revTPSS run on LiNbO3-type LiO3Ta, point defect Rh(Ta), substitution level 1/8 finished: net spin moment of the cell = 2 μB, largest spin moment on one atom = 0.997 μB